Computed values

compound & space group & method & result & experiment \\
\hline
ordered Cs₀.₅K₀.₅H & No. 164 & r²SCAN+rVV10 & formation energy -0.26 eV/atom & - \\
Cs₂SCl₅ & No. 123 & r²SCAN+rVV10 & density 3.02 g/cm³; energy above competing phases 61 meV/atom; cohesive energy 2.74 eV/atom & - \\
MnVO₃ & No. 148 & r²SCAN+rVV10 & formation energy -2.45 eV/atom & - \\
HfZnP₂ & No. 156 & HSE06 & theoretical band gap 0.00 eV & - \\
ordered Si₂.₅Ge₀.₅N₄ & No. 6 & r²SCAN & shortest distance from Ge to its first shell of neighbours 1.798 Å; longest distance from Ge to its first shell of neighbours 1.830 Å & - \\
PdAgSnSb & No. 156 & PET-MAD-S 1.6 (machine-learned potential) & elastic constant C44 18.03 GPa; Poisson's ratio (Hill average) 0.415; longitudinal speed of sound in a polycrystal 3.223 km/s; transverse speed of sound in a polycrystal 1.226 km/s; elastic Debye temperature 147.4 K & - \\
MgSc₂S₄ thiospinel & - & r²SCAN+rVV10 & density 2.68 g/cm³; energy above competing phases -6 meV/atom; cohesive energy 5.29 eV/atom & - \\
Ga₂S₃ & No. 14 & HSE06 & theoretical least direct gap 3.38 eV & Ga2S3 (Cc): band gap = 3.2 eV \\
CaBiI & I4/mmm & r²SCAN & share of sunlight that a flat surface absorbs 42 %; plasmonic quality −ε1/ε2 at 633 nm 0.46; reflectance at 633 nm 68 %; transmittance of daylight through a film 10 nm thick 81 %; contrast of the reflectance between polarisations at 633 nm 62 points & - \\
VFe₂Co & No. 225 & r²SCAN & largest atomic moment 2.87 μB; magnetisation 1.36 T; size of the spin polarisation at Fermi level 25 % & - \\
CuAlSe₂ & No. 166 & PBEsol & lowest optical phonon at the zone centre (negative if imaginary) 74.30 cm⁻¹ & - \\
TaMo & No. 129 & PBEsol & resistivity from phonons at 300 K (in the basal plane) 4.921 μΩ cm; resistivity from phonons at 300 K (along c) 5.671 μΩ cm; electron-phonon coupling constant λ 0.281; electrons' mean free path at 300 K 14.77 nm & - \\